galena (PbS), antimony incorporated on the sulfur sublattice (Sb_S), Sb doping level: 12.5% / DFT-LDA (remark: doubtful) / net spin magnetization integrated over the cell: 0.000 Bohr magnetons / largest on-site spin moment: 0.000 Bohr magnetons
Mg₂Cd₂SeTe₃ in R3m, bismuth incorporated on the tellurium sublattice (Bi_Te) (site 1 of 3), sublattice concentration 1/12 / DFT (r2SCAN) (remark: doubtful: the moment doesn't fit the electron count, so bands are partly filled on this k-mesh) / net spin magnetization integrated over the cell: 0.778 Bohr magnetons / largest on-site spin moment: 0.232 Bohr magnetons